Calculated properties

Formula; Space group; System; Method; N adsorption energy (RPBE) [eV]
tetragonal ReRh2Pt; #99; (001) facet; RPBE; -0.62
orthorhombic GdPtGe; #62; (010) facet; RPBE; -0.38